Calculated properties

When Mn₂FeRh₃Si₂ (R3m) is calculated with r2SCAN, the site magnetic moment (max.) is 3.59 μ_B, the magnetization is 1.06 T, the Fermi-level spin polarization magnitude is 64 % and the energy by which FM order is favored over the best competing order is 64 meV per magnetic atom.
When BaFeTeO6 (P312) is calculated with r²SCAN+U (remark: the magnetic order is undecided), the site magnetic moment (max.) is 3.41 μ_B, the magnetization is 0.35 T and the energy by which FM order is favored over the best competing order is 0.4 meV per magnetic atom.